First-principles data

CaVF7 in P21/m by r²SCAN -> energy above the convex hull 83 meV per atom, cohesive energy E$_{c}$ 4.73 eV atom⁻¹, density ρ 3.44 g cm⁻³
triclinic Cs$_{2}$HgB$_{9}$Se$_{9}$ in P-1, no. 2 by r²SCAN -> mean Cs Bader volume 41.4 Å³, mean Hg Bader volume 30.1 Å³, mean B Bader volume 7.4 Å³, mean Se Bader volume 37.5 Å³
CsBiIn2Br6 in R3 by r2SCAN+rVV10 -> energy separation between the two highest valence bands 1.40 eV
tetragonal La$_{2}$Ni$_{4}$CuAs$_{3}$ in P-4m2, no. 115 by r²SCAN -> partial DOS of La 5d states at E$_{F}$ per eV and La atom 0.46, partial DOS of La 4f states at E$_{F}$ per eV and La atom 0.076, partial DOS of Ni 3d states at E$_{F}$ per eV and Ni atom 0.59, partial DOS of Cu 3d states at E$_{F}$ per eV and Cu atom 0.10, partial DOS of As 4s states at E$_{F}$ per eV and As atom 0.016, partial DOS of As 4p states at E$_{F}$ per eV and As atom 0.28
triclinic Ag$_{5}$Au$_{5}$In in P-1, no. 2 by r²SCAN -> mean Ag Bader volume 17.2 Å³, mean Au Bader volume 19.8 Å³, mean In Bader volume 17.9 Å³
orthorhombic FeSi$_{2}$ in Pnma, no. 62 by r²SCAN -> density ρ 5.02 g cm⁻³, energy relative to competing phases 85 meV per atom, cohesive energy E$_{c}$ 4.86 eV atom⁻¹ [observed: FeSi2 (Cmce): density 4.74 g/cm³]
orthorhombic Y$_{2}$Ru$_{3}$Ge$_{5}$ in Ibam, no. 72 by r²SCAN -> formation energy per atom -0.68 eV atom⁻¹
rhombohedral Mg$_{3}$MoO$_{6}$ in R-3, no. 148 by r²SCAN -> root-mean-square displacement of Mg along one axis at 298 K 0.080 Å, root-mean-square displacement of Mo along one axis at 298 K 0.065 Å, root-mean-square displacement of O along one axis at 298 K 0.080 Å
amorphous Hf91Si9 oxide by r2SCAN+rVV10 (remark: a learned potential made the glass) -> density ρ 8.77 g cm⁻³
orthorhombic In$_{7}$AlP$_{4}$As$_{4}$ in Cmm2, no. 35 by TPSS -> calculated largest gap near E$_{F}$ 0.482 eV, calculated ε(lowest unoccupied) − ε(highest occupied) 0.482 eV
rhombohedral La$_{8}$GeTe$_{4}$S$_{3}$ in R-3m, no. 166 by r2SCAN+rVV10 -> optical absorption per unit volume of a small spherical particle in water between 400 and 700 nm 16 μm²/μm³, optical absorption per unit volume of a small spherical particle in water between 700 and 1350 nm 17 μm²/μm³
GdV0.375Al0.625O3 in Pnma, random alloy by r2SCAN+U -> mean V–O NN distance 2.00 Å, mean Al–O NN distance 1.92 Å
Li2HfWN4 in Pc by r²SCAN -> static k value 14.9
orthorhombic Ag$_{2}$AuGa in Pnma, no. 62 by r²SCAN -> optical absorption per unit volume of a small spherical particle in water between 400 and 700 nm 17 μm²/μm³, optical absorption per unit volume of a small spherical particle in water between 700 and 1350 nm 2.7 μm²/μm³
tetragonal Pt$_{2}$RhIn in P4/mmm, no. 123 by r²SCAN -> ρ × λ (worst axis) 8.76 ×10⁻¹⁶ Ω m²
Ca(SCN)2·4H2O in P3221 by r2SCAN and r2SCAN+rVV10 (remark: signs depend on the cell's orientation) -> electro-optic coefficient r$_{11}$ -0.61 pm/V, electro-optic coefficient r$_{41}$ -0.57 pm/V
AlInP$_{2}$(100) [zincblende (110)] on top of InGaAs$_{2}$(100) [zincblende (110)], fit 2 by r2SCAN+rVV10 -> reversible work per unit area to separate the interface into two free surfaces 1.83 J/m^2, shortest interatomic distance across the interface 2.39 Å, dipole at the interface -0.01 eV
a-In$_{0.51}$Ge$_{0.29}$W$_{0.2}$O$_{1.945}$ by r2SCAN+rVV10 (remark: a learned potential made the glass) -> density ρ 6.24 g cm⁻³
tetragonal Ag$_{2}$MnSiSe$_{4}$ in I-42m, no. 121 by r2SCAN+rVV10 -> band center ε_4p − E$_{VBM}$ of occupied Se states -3.07 eV
monoclinic AgCdInSe$_{3}$ in Cm, no. 8, Li-on-Cd substitution, in the growth regime where the defect forms most readily by r2SCAN+rVV10 with HSE06 band edges (remark: further charges may be stable) -> defect formation energy ΔH$_{D}$,q (q = -1, E$_{F}$ = E$_{V}$) 0.73 eV
tetragonal Mo$_{2}$Co$_{4}$PtGeSi$_{4}$ in I4mm, no. 107 by MACE-MPA-0 (machine-learned potential) -> formation energy per atom -0.34 eV atom⁻¹
monoclinic Cs$_{2}$GeSe$_{4}$ in C2/m, no. 12, mobile holes (h⁺) by HSE06 with spin–orbit coupling -> Seebeck coefficient at 300 K and a carrier concentration of 1e+18 cm⁻³ 549 μV K⁻¹, Seebeck coefficient at 300 K and a carrier concentration of 1e+19 cm⁻³ 353 μV K⁻¹, Seebeck coefficient at 300 K and a carrier concentration of 1e+20 cm⁻³ 169 μV K⁻¹, Seebeck coefficient at 300 K and a carrier concentration of 1e+21 cm⁻³ 25 μV K⁻¹
triclinic Tl$_{2}$CuI$_{2}$F$_{2}$ in P-1, no. 2 by r2SCAN+rVV10 -> cell volume per atom 25.6 Å^3/atom
triclinic C$_{8}$H$_{22}$N$_{8}$NiO$_{10}$ in P-1, no. 2 by r2SCAN+rVV10 -> effective mass of electrons 24.00 m₀